r²SCAN+U run on monoclinic yttrium nickelate finished: ΔE_f = -2.51 eV per atom
r²SCAN+rVV10 run on P2Ru2Sr (I4/mmm, #139) finished: ΔE_f = -1.04 eV per atom
DFT-PBE run on Ag4Mg3Sn5 (P-43m, #215) finished: ΔE_f = -0.11 eV per atom
DFT (r2SCAN) run on WSb2O6 (Pc) finished: ΔE_f = -1.83 eV per atom
PET-OMAD-S (machine-learned potential) run on InGa3P4 (P-4m2) finished: ΔE_f = -0.34 eV per atom
DFT (r2SCAN) run on dicalcium nitride (P-3m1, #164) finished: ΔE_f = -0.89 eV per atom
DFT (r2SCAN) run on HLi7N2 (P-6m2, #187) finished: ΔE_f = -0.39 eV per atom
DFT (r2SCAN) run on BiCaLi (Pnma, #62) finished: ΔE_f = -0.97 eV per atom